- face-centered cubic Pt(111) deposited on rhombohedral KPrTe2(10-14): r²SCAN+rVV10 with HSE06 band edges (remark: this method failed a lab check: a barrier's change between two metals on one substrate; 4f levels left out) electron barrier 0.722 eV, hole barrier 0.879 eV
- Fe1 Ge2 La6 S14 (P3): r2SCAN magnetisation 0.086 T
- Mg1 O6 Pd3 (Cmmm), absolute temperature 300 K: r2SCAN lattice thermal conductivity 26 W/(m K), isotopically pure lattice thermal conductivity 27 W/(m K), lattice thermal conductivity in 100 nm grains 13 W/(m K), lattice thermal diffusivity 9.6 mm²/s, isochoric heat capacity 2.76 MJ/(m³ K), heat capacity weighted anharmonic linewidth percent of frequency 1.1
- As4 Ga1 In3 (Amm2): r2SCAN lattice constant a 4.244 Å, lattice constant b 8.487 Å, lattice constant c 12.01 Å, density 5.483 g/cm³, mean distance to the nearest neighbour 2.553 Å
- monoclinic Bi4Ti3O12, V_Ti, under growth conditions most conducive to the defect, on the 2a site at (0.58, 0.25, 0.36): r²SCAN with HSE06 band edges formation energy with Fermi level in mid gap 1.65 eV
- Nb6PtAu (Pm-3): r2SCAN shear modulus 81.1 GPa, Young's modulus 215 GPa, Poisson ratio 0.33, density 11.2 g/cm³, hydrostatic bulk modulus 205 GPa, universal anisotropy index 0.89
- Ag1 Cu1 Pt1 (I4mm): PBEsol lowest optical phonon at the zone centre (negative if imaginary) 107.6 cm⁻¹, resistivity from phonons at 300 K (in the basal plane) 2.912 μΩ cm, resistivity from phonons at 300 K (along c) 3.858 μΩ cm, electron-phonon coupling constant λ 0.148, electrons' mean free path at 300 K 28.79 nm
- Zr2GaBi3 (P-4m2): r2SCAN band centre from the Fermi level (filled shells, Bi 6s) -10.98 eV, electrons per atom (filled shells, Bi 6p) 3.3, band centre from the Fermi level (filled shells, Bi 6p) -2.66 eV